DFT results

FeRu(BO3)2 (R-3), double counting: following, kelvin: 600
functional: PBEsol+DMFT at 600 K, paramagnetic
paramagnetic bandgap Eg calculated with DMFT: 1.2 eV
largest long-lived local moment along one axis in paramagnetic DMFT: 4.80 μ_B
highest DMFT-calculated instantaneous local moment along the quantization axis: 4.78 μ_B

cobalt titanium trioxide (R-3), double counting: following, bands: pbesol, kelvin: 600
functional: PBEsol+DMFT at 600 K, paramagnetic
paramagnetic bandgap Eg calculated with DMFT: 3.0 eV
largest long-lived local moment along one axis in paramagnetic DMFT: 2.85 μ_B
highest DMFT-calculated instantaneous local moment along the quantization axis: 2.88 μ_B
lab value: CoTiO3 (R-3): band gap = 2.28 eV